Simulation summary

Crystal	Symmetry	System	Method	Remark	Stabilisation energy of the self-trapped state [eV]
MgCdTe$_{2}$	P3m1	self-localized hole	r2SCAN+rVV10	no self-trapped carrier was found	0.00